Compound, Symmetry, Method, Remark, Result
Cu2SiO3, Cmc2_1, r²SCAN, doubtful, atomic volume 12.9 Å³/atom
lead scandium antimonate(010) slab, Imm2, r²SCAN, -, γ_surf 0.96 J/m^2
Bi3S3Se2, I4/mmm, rVV10, -, "calculated density 6.926 g/cm3; mean NN distance 2.746 angstrom; lattice constant a 4.354 angstrom; unit-cell edge length c 44.56 angstrom; ⟨dNN⟩ (Se site, 4-fold coordination) 3.003 angstrom"
TaCuTe2, P2_1/m, r²SCAN, -, nearest-neighbour spacing d(Cu–Cu) 2.51 angstrom; shortest Cu–Te bond length 2.58 angstrom; shortest Ta–Te bond length 2.78 angstrom